Within PBEsol, La2NBi [P4/nmm] is found to have a cell volume per atom of 26.8 Å^3/atom.
Within r2SCAN+rVV10, a self-trapped electron in Ba3S4I2 [C2/c] is found to have an energy gain upon self-trapping of 1.12 eV, an Ec − Et of 2.29 eV and a lattice deformation energy of 1.17 eV.
Within r2SCAN+U, NaMn3V4O12 (sodium manganese vanadium oxide) [C2/m] is found to have an avg. Bader charge (Na) of 0.89 e, an avg. Bader charge (Mn) of 1.76 e, an avg. Bader charge (V) of 2.14 e and an avg. Bader charge (O) of -1.23 e.
Within r2SCAN, NaTa3O8 (sodium tantalum oxide) [Ibam] is found to have a Fröhlich polaron constant α of conduction electrons of 2.68, an electron polaron binding energy Ep of 200 meV, an electron effective mass including polaronic renormalisation of 2.2 m₀, a Fröhlich α (holes) of 3.20, a polaron binding energy for holes of 244 meV and an average ħω_LO of 72 meV.